First-principles data

Si5C4Ge (R3m) / PBE / cell volume V (hexagonal axes) 367.2 Å³ / number of atoms in the cell 30